Simulation summary

Formula  Space group  Functional  Remark  ΔE_f [eV atom⁻¹]
TaSiC₂  R3̄m  DFT (PBE)  doubtful: it includes the strain energy of another functional's geometry  0.1
Hf₂BrCl₅  Amm2  r2SCAN+rVV10  -  -1.9